Calculated properties

Compound; Space group; Case; Method; Result
SnV2S5Te; P3m1, No. 156; +1.5% biaxial strain in the (0001) plane, other dimensions held; r2SCAN; calculated bandgap energy 0.0 eV
K3LiPb2Sn2; Cmcm; -; r2SCAN; "mean atoms-in-molecules (AIM) charge on K 0.76 e; mean atoms-in-molecules (AIM) charge on Li 0.86 e; mean atoms-in-molecules (AIM) charge on Pb -0.72 e; mean atoms-in-molecules (AIM) charge on Sn -0.85 e"